Simulation summary

MoSSe in P3m1 by PBE+D3(BJ) -> conventional cell volume 221.3 Å³, number of formula units Z 4, volume per atom 18.44 Å³
L12 ScRh<sub>3</sub> by DFT-r2SCAN -> unit-cell volume 59.16 Å³, number of atoms in the cell 4
trigonal In3TeSeS in P3m1, trigonal by rev-vdW-DF2 -> unit-cell volume 157.8 Å³, number of atoms in the cell 6
CdPb<sub>3</sub>S<sub>3</sub>Se in Pmmm by DFT-r2SCAN -> volume of the unit cell (8 atoms) 206.0 Å³, volume per atom 25.76 Å³